Simulation summary

According to r2SCAN+rVV10, SrSnAs2 [I4/mcm] has a conventional cell volume (Z = 4) of 413.4 Å³ and a volume per atom of 25.84 Å³.
According to r2SCAN, W11Ru [Immm] has a unit-cell volume of 379.2 Å³ and a number of formula units Z of 2.
At the r2SCAN level, Cu1 F4 Rb1 [Cmcm] shows a cell volume V (Z = 4) of 375.6 Å³.
According to PET-MAD-S 1.6 (machine-learned potential), strontium hexafluorozirconate [R-3] has a conventional cell volume (hexagonal axes) of 519.0 Å³, a number of formula units Z of 3 and a volume per atom of 21.62 Å³.
At the LDA level, K1 O3 Ru1 [P2_1/m] (remark: doubtful) shows a unit cell volume (10 atoms) of 133.5 Å³.
According to PBE+D3(BJ), Ga3 In1 Se3 Te1 [P3m1] has a cell volume V of 216.5 Å³ and a number of formula units Z of 1.
At the r2SCAN+rVV10 level, Ag1 In4 Na1 Pb1 [P4/mmm] shows a unit cell volume (Z = 1) of 175.4 Å³.
At the r2SCAN level, YWN3 [P21/m] shows a conventional cell volume of 156.5 Å³, a number of formula units Z of 2 and a volume per atom of 15.65 Å³.
At the PBE level, Hf2Cd [I4/mmm] shows a unit-cell volume of 132.0 Å³ and a number of formula units Z of 2.
At the PBEsol level, Al3 Ni2 Pt1 [Cmmm] shows a unit-cell volume of 151.8 Å³ and a number of atoms in the cell of 12.
At the PET-OMAD-S (machine-learned potential) level, Mo5 W3 [Imm2] shows a unit cell volume of 247.6 Å³ and a number of atoms in the cell of 16.
At the PET-OMAD-S (machine-learned potential) level, rubidium aluminate [Fd-3m] shows a unit-cell volume of 521.9 Å³, a number of atoms in the cell of 32 and a volume per atom of 16.31 Å³.